Computed values

| Compound | Space group | Theory | Remark | Magnetization M [μB/atom] |
|---|---|---|---|---|
| Cu$_2$AlRhO$_4$ | #12 | r²SCAN | - | 0.00 |
| SrCa$_2$H$_6$ | #164 | r²SCAN+rVV10 | - | 0.00 |
| TlOF | #62 | r²SCAN | - | 0.00 |
| BeCO$_3$ | #136 | r²SCAN | - | 0.00 |
| HfTaGaC | R3m | r²SCAN | - | 0.00 |
| LaGeTaO$_6$ | #149 | GGA-PBE | - | 0.00 |
| Ba$_2$BiInSe$_5$ | #36 | HSE06+D3 | - | 0.00 |
| Na2ZnS2 | Ibam | r²SCAN+rVV10 | - | 0.00 |
| TiNiP | #62 | GGA-PBEsol | - | 0.00 |
| SrEuBr$_2$F$_2$ | #99 | r²SCAN+rVV10 | the magnetic order is undecided | 1.17 |
| CsNi$_2$PdS$_4$ | #65 | GGA-PBE | - | 0.12 |
| IrVO4 | Cmcm | r²SCAN | - | 0.00 |
| Y$_3$Sn | #221 | r²SCAN | - | 0.62 |
| Au$_2$Bi | #227 | r²SCAN | - | 0.00 |
| ReNi$_2$Ir$_3$ | #189 | r²SCAN | - | 0.00 |
| ZrNiBe$_4$ | #187 | GGA-PBEsol | - | 0.00 |
| Cs$_2$GdInSe$_4$ | #121 | r²SCAN+rVV10 | - | 0.88 |
| TiIr3Te6 | P-31c | r²SCAN | - | 0.11 |
| KHgAs | #63 | r²SCAN+rVV10 | - | 0.00 |
| LuY$_3$S$_4$I$_4$ | #35 | r²SCAN+rVV10 | - | 0.00 |
| PtSnTe | Pca21 | GGA-PBE | - | 0.00 |
| Cs$_2$SrF$_4$ | #139 | HSE | - | 0.00 |
| Pt$_2$InPb$_2$ | #194 | r²SCAN | - | 0.00 |
| GeIBr | #216 | r²SCAN+rVV10 | - | 0.00 |
| KGeH$_3$ | #11 | r²SCAN+rVV10 | - | 0.00 |
| KF$_2$ | #12 | r²SCAN+rVV10 | - | 0.00 |
| CoP$_4$O$_{11}$ | #14 | r²SCAN+U | the magnetic order is undecided | 0.19 |
| TlAlSBr$_2$ | #19 | r²SCAN+rVV10 | - | 0.00 |
| ordered Cs$_{0.75}$Na$_{0.25}$Sn | #15 | GGA-PBE | - | 0.00 |
| In$_2$SiF$_6$ | #225 | HSE | - | 0.00 |
| Cs$_4$Ag$_2$Te$_3$ | #42 | r²SCAN | - | 0.00 |
| YZn2 | Imma | GGA-PBEsol | - | 0.00 |